Formula & Symmetry & System & Theory & Result & experiment \\
\hline
Y$_4$IrAg$_3$ & P4/mmm & - & r²SCAN & hyperbolic bandwidth 0.00 eV; mean interband ε″ (800–2500 nm) 23 & - \\
CsCu3O2 & P-3m1 & (0001) surface & r2SCAN+U & surface energy σ 0.3 J/m² & - \\
Sc$_6$SbS$_5$ & C2/m & - & r²SCAN & N(E$_F$) including spin-orbit coupling 0.48 per eV per atom & - \\
MgAg$_4$ & I4/m & - & r²SCAN & average Bader volume per Mg atom 6.2 Å3; average Bader volume per Ag atom 20.2 Å3 & - \\
Nb3V2Cr & Cmmm & - & HSE06 & lowest q = 0 optical phonon frequency ν$_{opt}$ (minus sign if imaginary) 115.4 cm^-1 & - \\
C11H19NO & P21 & - & r2SCAN+rVV10 & b-axis hole effective mass 2.6 mₑ; hole mass 8° off the bc-plane normal 3.7 mₑ; hole effective mass at 8° from the c axis 8.8 mₑ & - \\
K$_3$Na$_2$LiTeO$_6$ & Cc & - & r²SCAN & electron DOS effective mass 0.47 mₑ; conduction band effective density of states N$_c$ at 300 K 8e+18 per cm³; CB1–CB2 separation 1.44 eV; hole mass 9.7 mₑ; hole DOS mass m$_{dh}$ 10 mₑ; N$_V$ (300 K) 7.9e+20 per cm³ & - \\
RhNi2Zn3 & P4/mmm & - & HSE06 & lowest q = 0 optical phonon frequency ν$_{opt}$ (minus sign if imaginary) 113.5 cm^-1 & - \\
C$_{11}$H$_{10}$Cl$_2$N$_4$OZn & Fdd2 & - & r2SCAN+rVV10 & ratio of bulk to shear moduli (K/G) 2.62; longitudinal sound velocity v$_L$ 3.76 km/s; speed of sound (transverse waves) 1.89 km/s; v$_m$ 2.12 km/s; Debye temperature θ$_D$ 276 K; κ$_{min}$ 0.80 W m-1 K-1 & - \\
SrRuF6 & C2 & - & r²SCAN & average Bader volume per Sr atom 16.9 Å3; average Bader volume per Ru atom 10.5 Å3; average Bader volume per F atom 15.5 Å3 & - \\
Ti2CAs & R3m & - & r²SCAN & product of resistivity and electron mean free path along the least favourable axis 11.2 ×10⁻¹⁶ Ω m² & - \\
RbPdAlF$_6$ & Pnma & - & r²SCAN & hole effective mass along the a axis 2.2 mₑ & - \\
LaSn$_2$Ge$_2$ & P$\bar{3}$m1 & - & HSE06 & volume per atom 27 Å³ per atom & - \\
VNi & Pm$\bar{3}$m & - & PBEsol+DMFT & largest long-lived d-shell local moment in the paramagnetic state 0.864 μB; maximum instantaneous local moment of a d shell 2.103 μB; quasiparticle mass enhancement 1.797 & - \\
Nd$_2$SiO$_4$Se & Pbcm & - & r²SCAN & lattice vibrational free energy at 50 K 67 meV/atom; lattice vibrational free energy at 100 K 65 meV/atom; lattice vibrational free energy at 200 K 53 meV/atom; lattice vibrational free energy at 298 K 34 meV/atom; lattice vibrational free energy at 600 K -62 meV/atom; lattice vibrational free energy at 1000 K -243 meV/atom & - \\
HP-Bi$_2$O$_3$ & P31c & - & HSE06 & theoretical smallest valence-to-conduction band separation at the same k-point 2.58 eV & Bi2O3 (β, tetragonal, P-421c): band gap = 2.58 eV \\
Ba$_2$SrV$_2$O$_8$ & R$\bar{3}$m & - & HSE06 & ion-clamped dielectric constant 3.53; optical refractive index 1.88; birefringence 0.028; sub-bandgap reflectance 0.093; high-frequency polarizability α$_∞$ 21.9 Å³ per formula unit & - \\
film of TiSi$_2$(010) (Cmcm) on rhombohedral Bi$_2$Se$_3$(0001) & - & - & r2SCAN+rVV10 & shortest nearest-neighbour distance across the interface 2.55 Å; interface dipole barrier -0.858 eV & - \\
SrCuSF & P4/nmm & hole carriers & r2SCAN with spin–orbit coupling & S (600 K, doping 1e+18 cm⁻³) 721 μV K⁻¹; S (600 K, doping 1e+19 cm⁻³) 523 μV K⁻¹; S (600 K, doping 1e+20 cm⁻³) 325 μV K⁻¹; S (600 K, doping 1e+21 cm⁻³) 130 μV K⁻¹ & - \\
Ni$_2$SiO$_4$ spinel & - & sodium at the silicon position, sublattice concentration 1/8 & rev-vdW-DF2 & cell spin magnetic moment 29 μB; max. atomic spin moment m$_s$ 1.551 μB & - \\
K2Li14Pb3O14 & Immm & - & r²SCAN & highest lattice vibrational frequency 727 cm^-1; ω$_{LO}$,max at Γ 715 cm^-1; average phonon frequency 364 cm^-1; Debye temperature from the mean lattice vibrational frequency 699 K; largest gap in the phonon spectrum 0 cm^-1; energy of zero-point lattice vibrations 67.7 meV/atom & - \\
cubic BaTiO$_3$ & - & - & r²SCAN & E$_f$ -3.4 eV per atom & BaTiO3 (P4mm): formation enthalpy = -1659.8 kJ/mol (298 K) \\
SrAu$_3$Al$_2$ & Pnma & - & r²SCAN & 11 component of the elastic stiffness tensor in Voigt notation 130 GPa; 12 component of the elastic stiffness tensor in Voigt notation 58.1 GPa; 13 component of the elastic stiffness tensor in Voigt notation 65.2 GPa; 22 component of the elastic stiffness tensor in Voigt notation 138 GPa; 23 component of the elastic stiffness tensor in Voigt notation 54.4 GPa; 33 component of the elastic stiffness tensor in Voigt notation 126 GPa & - \\
AuRhTe$_2$ & R$\bar{3}$m & - & r2SCAN+rVV10 & number of electrons in occupied 5p states per Te atom 4.2; DOS-weighted average of E − E$_F$ over occupied Te 5p states -3.85 eV & - \\